Calculated properties

r2SCAN gives a dilute Ag impurity in L10 MnIr in P4/mmm (remark: it replaces Ir; with a chemical potential of -0.66 eV for the replaced atom) a ΔH_sol (elemental solute reference) of 0.71 eV.
r2SCAN gives a dilute S solute in CoNi3Si4 in P21/m (remark: it replaces Si; with a chemical potential of -0.31 eV for the replaced atom) a ΔH_sol (elemental solute reference) of 0.44 eV.
r2SCAN gives a dilute Ni impurity in tetragonal CaCo₂Ge₂ in I4/mmm (remark: it replaces Co; with a chemical potential of -0.16 eV for the replaced atom) a ΔH_sol (elemental solute reference) of -0.49 eV.
r2SCAN predicts that a dilute La impurity in orthorhombic CaPdIn in Pnma (remark: it replaces Ca; with a chemical potential of -1.05 eV for the replaced atom) has a ΔH_sol (elemental solute reference) of -1.40 eV.
r2SCAN predicts that a dilute Au impurity in monoclinic NiPd₃Si₄ in P2₁/m (remark: it replaces Ni; with a chemical potential of -1.05 eV for the replaced atom) has a ΔH_sol (elemental solute reference) of 0.32 eV.
r2SCAN gives a dilute Te impurity in tetragonal V₅Ge₃ in I4/mcm (remark: it replaces Ge; with a chemical potential of -0.61 eV for the replaced atom) a ΔH_sol (elemental solute reference) of 0.58 eV.
r2SCAN predicts that a dilute As impurity in cubic PdIn in Pm-3m (remark: it replaces In; with a chemical potential of -0.49 eV for the replaced atom) has a ΔH_sol (elemental solute reference) of 0.51 eV.
r2SCAN gives a dilute Si impurity in hcp erbium (remark: it replaces Er) a ΔH_sol (elemental solute reference) of -0.21 eV, an enthalpy of solution at saturation of 1.87 eV and a change in volume on solute incorporation of -29.9 Å³ per solute atom.
r2SCAN gives a dilute Rh impurity in hexagonal Ta₅N₆ in P6₃/mcm (remark: it replaces Ta; with a chemical potential of -1.7 eV for the replaced atom) a ΔH_sol (elemental solute reference) of 1.14 eV.
r²SCAN+rVV10 predicts that a dilute W impurity in sulphotsumoite (Bi₃Te₂S) (remark: it replaces Bi; with a chemical potential of 0.0 eV for the replaced atom) has a ΔH_sol (elemental solute reference) of 1.66 eV.